Calculated properties

| formula | space group | theory | result |
|---|---|---|---|
| hexagonal Na2Pt | P6_3/mmc | PET-OMat-S (machine-learned potential) | unit cell volume (6 atoms) 130.0 Å³ |
| tetragonal Ca2PbTiO6 | I4/m | MACE-MPA-0 (machine-learned potential) | volume of the conventional unit cell 260.4 Å³; number of formula units Z 2; volume per atom 13.02 Å³ |
| monoclinic Ca2Ti3O8 | C2/m | r2SCAN | unit-cell volume (26 atoms) 319.5 Å³ |
| vacancy-ordered double perovskite Rb2SnCl6 | Fm-3m | r2SCAN | volume of the conventional unit cell (36 atoms) 1055 Å³ |
| trigonal Mg6Rh2Pt | P-3m1 | MS0 | volume of the conventional unit cell 149.3 Å³; number of formula units Z 1 |
| hexagonal MoAs2 | P6_3/mmc | r2SCAN | unit-cell volume (6 atoms) 114.7 Å³ |
| monoclinic Cd3HgZn2Te6 | Cm | PET-OMat-S (machine-learned potential) | unit cell volume 816.6 Å³; number of formula units Z 2 |
| orthorhombic CdHg2Te3 | Cmc2_1 | r2SCAN+D3(BJ)-ATM | conventional cell volume 838.2 Å³; number of formula units Z 4 |